DFT results

compound  space group  functional  total magnetic moment per atom [μB per atom]
As2Se5  Fdd2, #43  r²SCAN+rVV10  0.00
Nb2Te4Ti  C2/m, #12  DFT-r2SCAN  0.19
MgVO2  Pmmn  r²SCAN+U  0.00
MgMnN2  R-3m, #166  DFT-r2SCAN  0.00
O4SbTa  P2_1/c, #14  DFT-HSE06  0.00
MnBBiO  Pmc21  TM  0.00
Ca3N2  Pnma  DFT-r2SCAN  0.00
AlO2Rh  P6_3/mmc, #194  DFT-r2SCAN  0.09